First-principles data

We ran r2SCAN meta-GGA on Na₃Zn₂SbO₆ (space group C2/m, #12) and found that its calculated least direct gap with spin-orbit coupling is 2.95 eV.
When KTaCl2F4 (space group P42/mcm) is calculated with r2SCAN meta-GGA, the calculated least direct gap with spin-orbit coupling is 4.68 eV.
We ran r²SCAN+rVV10 on titanium(IV) iodate (Ti(IO₃)₄) (space group P1̄, #2) and found that its calculated least direct gap with spin-orbit coupling is 2.80 eV.
When RbAgAu₂S₂ (space group C2/m, #12) is calculated with r²SCAN+rVV10, the calculated least direct gap with spin-orbit coupling is 1.82 eV.
We ran r²SCAN+rVV10 on C₂₀H₃₀Br₂Th (space group Fmm2, #42) and found that its calculated least direct gap with spin-orbit coupling is 3.02 eV.
When Ag₂MoI₄O₁₄ (space group C2/c, #15) is calculated with r2SCAN meta-GGA, the calculated least direct gap with spin-orbit coupling is 2.16 eV.
When NaBiWO₄(SO₄) (space group I4̄, #82) is calculated with r2SCAN meta-GGA, the calculated least direct gap with spin-orbit coupling is 3.46 eV.
We ran r²SCAN+rVV10 on C₁₆H₁₀BrN₄O₃Re (space group P1̄, #2) and found that its calculated least direct gap with spin-orbit coupling is 2.28 eV.